Simulation summary

HfAu4Ag in C2/m / PBEsol / unit cell volume (12 atoms): 210.7 Å³ / volume per atom: 17.55 Å³
trigonal TaZrCN in P3m1 / LDA / volume of the conventional unit cell (4 atoms): 46.17 Å³
MnCr2Se3S in Cm / r2SCAN / cell volume V (14 atoms): 277.8 Å³
tetragonal Cr$_{2}$GeO$_{6}$ in P4$_{2}$/mnm / r2SCAN / volume of the unit cell (Z = 2): 169.0 Å³ / volume per atom: 9.390 Å³
tetragonal Ni$_{8}$In in I4/mmm / PET-OMat-S (machine-learned potential) / cell volume: 211.2 Å³ / number of formula units Z: 2 / volume per atom: 11.73 Å³
HfAuCu in P4/nmm / r2SCAN / volume of the conventional unit cell (6 atoms): 100.5 Å³
tetragonal Rb$_{2}$CaMgSb$_{2}$ in P-4m2 / PET-OMat-S (machine-learned potential) / cell volume: 228.6 Å³ / number of atoms in the cell: 6
Zr2CoCu in Pm / PBE / volume of the unit cell: 68.12 Å³ / number of formula units Z: 1
tetragonal GeSe$_{2}$ in I-42d / PET-OMAD-S (machine-learned potential) / volume of the conventional unit cell (Z = 4): 319.7 Å³
Sc2C in P-3m1 / r2SCAN+D3(BJ) / cell volume V: 53.15 Å³ / number of atoms in the cell: 3
Sc5HfN6 in C2/m / PET-OMat-S (machine-learned potential) / conventional cell volume (24 atoms): 276.7 Å³
tetragonal SmCoGa$_{5}$ in P4/mmm / r2SCAN / unit cell volume (7 atoms): 121.6 Å³ / volume per atom: 17.37 Å³
tetragonal Ti$_{5}$NbZn$_{4}$ in P4/mmm / r2SCAN / volume of the unit cell: 159.0 Å³ / number of atoms in the cell: 10
tetragonal CoCu$_{2}$Be$_{2}$ in I4/mmm / r2SCAN / cell volume V: 94.80 Å³ / number of formula units Z: 2
orthorhombic Na$_{3}$TaNb$_{2}$O$_{9}$ in Amm2 / PBEsol / cell volume V (30 atoms): 370.1 Å³
monoclinic LiSiO(OH)$_{3}$ in Pc / r2SCAN+D4 / unit cell volume (18 atoms): 154.3 Å³ / volume per atom: 8.570 Å³
monoclinic ordered Hf$_{0.5}$Ti$_{0.5}$O$_{2}$ in C2/m / PBEsol / volume of the conventional unit cell: 312.9 Å³ / number of atoms in the cell: 24
monoclinic Sr$_{4}$SnPbS$_{6}$ in C2 / SevenNet-l3i5 (machine-learned potential) / volume of the unit cell (Z = 2): 660.2 Å³
orthorhombic Zr$_{2}$S in Pnnm / r2SCAN / cell volume: 672.1 Å³ / number of formula units Z: 12 / volume per atom: 18.67 Å³
beta-SO$_{3}$ / r2SCAN+rVV10 / conventional cell volume: 214.4 Å³ / number of formula units Z: 4
tetragonal K$_{2}$UO$_{4}$ in I4/mmm / r2SCAN / unit cell volume: 248.6 Å³ / number of atoms in the cell: 14
Co2VSi2 in I4/mmm / r2SCAN / unit cell volume (10 atoms): 121.1 Å³ / volume per atom: 12.11 Å³
rhombohedral Zr$_{3}$C$_{2}$Sb$_{2}$ in R-3m / r2SCAN / unit cell volume (hexagonal axes, 21 atoms): 413.7 Å³
Ga2BN2P in Imm2 / HSE06 / cell volume V (Z = 2): 138.7 Å³
HgPt2S3 in P-3m1 / r2SCAN / conventional cell volume (Z = 2): 232.8 Å³
monoclinic Ta$_{2}$V$_{2}$C$_{3}$ in C2/m / r2SCAN / volume of the conventional unit cell (14 atoms): 157.9 Å³
orthorhombic Sn$_{4}$CGe$_{3}$ in Amm2 / PBEsol / unit-cell volume: 400.9 Å³ / number of formula units Z: 2 / volume per atom: 25.06 Å³
monoclinic Sc$_{4}$AlN$_{5}$ in C2/m / PBEsol / volume of the conventional unit cell: 213.2 Å³ / number of formula units Z: 2 / volume per atom: 10.66 Å³
rhombohedral BiAlO$_{3}$ in R-3c / vdW-DF-cx / cell volume (hexagonal axes, Z = 6): 327.8 Å³ / volume per atom: 10.93 Å³
tetragonal KCaP in P4/nmm / r2SCAN / unit cell volume (6 atoms): 187.6 Å³
orthorhombic Hf$_{2}$ZrN in Cmmm / HSE06 / volume of the conventional unit cell: 141.7 Å³ / number of formula units Z: 2 / volume per atom: 17.71 Å³
cubic FeIn in Pm-3m / SevenNet-0 (machine-learned potential) / conventional cell volume: 33.07 Å³ / number of formula units Z: 1 / volume per atom: 16.53 Å³